DFT results

Crystal  Symmetry  System  Theory  n-type Seebeck coefficient S (10¹⁹ cm⁻³, 600 K, CRTA) [μV K⁻¹]  Conductivity mass of electrons (n = 10¹⁹ cm⁻³, T = 600 K) [m₀]  Nv*K* for 10¹⁹ electrons/cm³ at T = 600 K  Peak thermoelectric power factor (PF) for electrons at 600 K with a constant relaxation time of 10 fs [μW/(cm K²)]  Best-axis power factor S²σ at optimal electron doping at 600 K for a relaxation time of 10 fs [μW/(cm K²)]  Peak σS² along the most favorable axis relative to σS² along the least favorable axis at equal n-type doping (600 K)
Bi12SnGa4Zn6Cs4  I-43m  temperature: 600, bands: hse06, doping: 19  Boltzmann transport at a constant relaxation time (r2SCAN's bands fitted to HSE06's, with spin-orbit coupling)  -343  0.70  2.8  25.1  25.1  1.0